Calculated properties

Formula  Symmetry  Method  Result
monoclinic AlGaS2F2  Pm  PET-MAD-S 1.6+D3(BJ) (machine-learned potential)  conventional cell volume (6 atoms) 113.7 Å³
trigonal Co2NiGe6  P-3m1  DFT-LDA  unit cell volume 129.0 Å³; number of atoms in the cell 9; volume per atom 14.34 Å³
rhombohedral Lu2SiSe  R-3m  r2SCAN meta-GGA  volume of the conventional unit cell (hexagonal axes) 276.5 Å³; number of formula units Z 3
rhombohedral PbBi2Po2S2  R-3m  r2SCAN+rVV10  volume of the conventional unit cell (hexagonal axes) 651.0 Å³; number of atoms in the cell 21; volume per atom 31.00 Å³